First-principles data

We ran r²SCAN on RbBi(SeO₄)₂ (R3̄) and found that its mean Bader charge on rubidium atoms is 0.91 e, its mean Bader charge on bismuth atoms is 2.17 e, its mean Bader charge on selenium atoms is 2.95 e and its mean Bader charge on oxygen atoms is -1.12 e.

We ran r²SCAN on AgPdAuF₆ (P4₂nm) and found that its mean Bader charge on silver atoms is 0.94 e, its mean Bader charge on palladium atoms is 1.71 e, its mean Bader charge on gold atoms is 0.97 e and its mean Bader charge on fluorine atoms is -0.60 e.

When MgRhZn2 (P4/mmm) is calculated with r²SCAN, the mean Bader charge on magnesium atoms is 1.59 e, the mean Bader charge on rhodium atoms is -1.18 e and the mean Bader charge on zinc atoms is -0.20 e.

When C₁₄H₁₈Cl₂N₂ (C2) is calculated with r²SCAN+rVV10, the mean Bader charge on carbon atoms is 0.02 e, the mean Bader charge on hydrogen atoms is 0.20 e, the mean Bader charge on nitrogen atoms is -1.19 e and the mean Bader charge on chlorine atoms is -0.76 e.

When Pd₂GeAs (Pmc2₁) is calculated with r²SCAN, the mean Bader charge on palladium atoms is -0.21 e, the mean Bader charge on germanium atoms is 0.39 e and the mean Bader charge on arsenic atoms is 0.02 e.

We ran r²SCAN+rVV10 on C₅H₇N₃OS (P1̄) and found that its mean Bader charge on carbon atoms is 0.80 e, its mean Bader charge on hydrogen atoms is 0.16 e, its mean Bader charge on oxygen atoms is -1.19 e, its mean Bader charge on nitrogen atoms is -1.36 e and its mean Bader charge on sulfur atoms is 0.18 e.

When Rb2CeYS4 (P2/m) is calculated with r²SCAN+rVV10, the mean Bader charge on rubidium atoms is 0.80 e, the mean Bader charge on cerium atoms is 1.88 e, the mean Bader charge on yttrium atoms is 2.05 e and the mean Bader charge on sulfur atoms is -1.38 e.

When SmCu4Ag (F-43m) is calculated with r²SCAN, the mean Bader charge on samarium atoms is 1.48 e, the mean Bader charge on copper atoms is -0.27 e and the mean Bader charge on silver atoms is -0.39 e.